scheelite-type PbWO4 (I41/a) | DFT-HSE06 | net magnetic moment per f.u.: 0.00 Bohr magnetons
Cs1 F1 Hf1 O2 (P4/mmm, tetragonal) | r2SCAN+rVV10 | total spin moment: 0.00 μB/formula unit
Ta3CoB4 (I41/amd) | DFT-r2SCAN | net magnetic moment per f.u.: 0.00 Bohr magnetons
O12 W5 (Aem2, orthorhombic) | DFT-r2SCAN | total spin moment per formula unit: 0.00 μB
Cr5S4 (I4/m) | DFT-PBEsol (remark: not the ground state) | net moment per formula unit: 2.03 μB
Ge3 K2 Sr14 Te9 (R3, rhombohedral) | r2SCAN+rVV10 | magnetic moment per formula unit: 0.00 μB
mitscherlichite (K2CuCl4·2H2O) | r2SCAN+U | magnetic moment: 1.00 μB/formula unit
Co3 Ir2 Ni1 (C2/m, monoclinic) | DFT (LDA) | M_tot: 4.68 μB per formula unit